Calculated properties

Q: What does r²SCAN give for MoAl3 (C2/m)?
A: The Mo–Al nearest-neighbor distance is 2.56 Å and the nearest-neighbour Al–Al distance is 2.64 Å.

Q: What does r²SCAN give for NbAu₈ intermetallic (I4/mmm)?
A: The net magnetization is 0.0 Bohr magnetons per atom.

Task: estimate the HSE result for KCdNpCl₆ (potassium cadmium neptunium chloride) (P3̄1c).
Answer: calculated smallest direct gap 3.41 eV

Q: What does r²SCAN give for Sr₂Ni₂Ir intermetallic (Immm)?
A: The volume is 21 Å³ per atom.